| crystal | space group | system | functional | remark | result | measured |
|---|---|---|---|---|---|---|
| ilmenite NiTiO3 | R-3 | +2% uniaxial strain along [0001], other dimensions held | HSE06 | - | largest local magnetic moment (spin contribution) 1.727 μB; energy difference ΔE with respect to the unstrained lattice 3.456 meV/atom; uniaxial tensile stress (negative in compression) 5.699 GPa | unstrained NiTiO3 (trigonal, R-3): ordered moment = 2.2 μB (for Ni, 4.2 K) |
| LaFeF₆ | Fm3̄m | under biaxial strain of +0.8% in the (110) plane | PBEsol+U | - | largest local magnetic moment (spin contribution) 4.521 μB | - |
| double perovskite LiLa₂MoO₆ | - | - | r2SCAN+D3(BJ) | - | largest local magnetic moment (spin contribution) 0.544 μB | - |
| Ti₂AgAu | Pmm2 | 3/3 SL | PBEsol+SOC | doubtful: the result may owe much to the strain of another method's geometry | largest local magnetic moment (spin contribution) 0.771 μB | - |
| Pb2VO4 | I4/mmm | on the lattice of Ba2VO4 | r²SCAN | - | largest local magnetic moment (spin contribution) 0.853 μB | - |
| Sc₇BCl₁₂ | R3̄ | titanium-for-scandium substitution (next to 6 Cl), 1/14 substitution | HSE06 | - | largest local magnetic moment (spin contribution) 1.588 μB | - |
| TiReS₄ | P3̄m1 | 2 GPa | HSE06 | - | largest local magnetic moment (spin contribution) 0.832 μB | - |
| NaLiScMnSe4 | P2/m | - | M06-SX | - | largest local magnetic moment (spin contribution) 4.352 μB | - |